orthorhombic RhMgCaH5 (Imm2, no. 44) by DFT (r2SCAN) -> heat of formation -0.51 eV/atom
monoclinic CdNiSb4 (P2_1/c, no. 14) by SevenNet-l3i5 (machine-learned potential) -> heat of formation -0.07 eV/atom
tetragonal Cu2KSi2 (I4/mmm, no. 139) by DFT (r2SCAN) -> heat of formation 0.08 eV/atom
tetragonal ScSbO4 (I4_1md, no. 109) by DFT (r2SCAN) -> heat of formation -2.53 eV/atom
orthorhombic CrSI (Pmmn, no. 59) by r²SCAN+rVV10 -> heat of formation -0.86 eV/atom
HgTaWS4 (Amm2) by hybrid DFT (HSE06) -> heat of formation -0.89 eV/atom
tetragonal Nb3Hf2H (I-4m2, no. 119) by DFT (r2SCAN) -> heat of formation -0.10 eV/atom
trigonal NbTaS4 (P-3m1, no. 164) by r²SCAN+rVV10 -> heat of formation -1.19 eV/atom
orthorhombic Fe3O4 (Imma, no. 74) by PBE+U -> heat of formation -1.65 eV/atom; vs expt.: Fe3O4 (magnetite, α, Fd-3m): formation enthalpy = -1118.4 kJ/mol (298 K)
cubic IrTaSb (F-43m, no. 216) by DFT-PBE -> heat of formation -0.19 eV/atom
orthorhombic ScOBr (Pmmn, no. 59) by DFT (r2SCAN) -> heat of formation -3.06 eV/atom
tetragonal FeCoK2O4 (I-4, no. 82) by r²SCAN+U -> heat of formation -1.61 eV/atom
rhombohedral Fe3Ni3O8 (R-3m, no. 166) by DFT (r2SCAN) -> heat of formation -1.47 eV/atom
hexagonal U3O8 (P-62m, no. 189) by DFT (r2SCAN) -> heat of formation -3.43 eV/atom; vs expt.: U3O8 (α, orthorhombic, Amm2): formation enthalpy = -853.5 kcal/mol, or -3.365 eV/atom
rhombohedral ScSbSe2Te (R3m, no. 160) by MACE-MPA-0+D3(BJ) (machine-learned potential) -> heat of formation -0.83 eV/atom
monoclinic Ni4MgLaB4 (C2, no. 5) by DFT (r2SCAN) -> heat of formation -0.36 eV/atom
tetragonal Tc2NpSi2 (I4/mmm, no. 139) by DFT (r2SCAN) -> heat of formation -0.57 eV/atom
orthorhombic Pt2B (Pnnm, no. 58) by DFT (r2SCAN) -> heat of formation -0.28 eV/atom
LiNdS2 (C2/m) by DFT (r2SCAN) -> heat of formation -2.02 eV/atom
rhombohedral SbAs (R3m, no. 160) by DFT (r2SCAN) -> heat of formation 0.00 eV/atom
triclinic NiLiF3 (P1, no. 1) by r²SCAN+rVV10 -> heat of formation -2.62 eV/atom
cubic Al3Li3Sb2As2 (F-43m, no. 216) by DFT (r2SCAN) -> heat of formation -0.42 eV/atom
MgAl2H8 (C2/m) by DFT (r2SCAN) -> heat of formation -0.10 eV/atom; vs expt.: MgAl2H8 (P-3m1): formation enthalpy = -23.1 kcal/mol
orthorhombic BaSbF (Imm2, no. 44) by rev-vdW-DF2 -> heat of formation -2.34 eV/atom
Sc3Rh2PtSn3 (P-62m) by DFT (r2SCAN) -> heat of formation -0.94 eV/atom
trigonal NbWHfC3 (P3m1, no. 156) by DFT-PBE (remark: doubtful: it includes the strain energy of another functional's geometry) -> heat of formation -0.50 eV/atom
rock-salt HgPo by r²SCAN+rVV10 -> heat of formation 0.01 eV/atom
RhO2H (Pnnm) by r²SCAN+D4 -> heat of formation -1.04 eV/atom
rhombohedral Gd4CO4 (R-3m, no. 166) by DFT (r2SCAN) -> heat of formation -2.84 eV/atom
cubic Mo6Cs2O19 (Fm-3m, no. 225) by r²SCAN+U -> heat of formation -1.98 eV/atom
Ti6Mn7H3 (R32) by DFT (r2SCAN) -> heat of formation -0.20 eV/atom
trigonal AgBr (P-3m1, no. 164) by vdW-DF-cx -> heat of formation -0.23 eV/atom; vs expt.: AgBr (Fm-3m): formation enthalpy = -99 kJ/mol (298 K)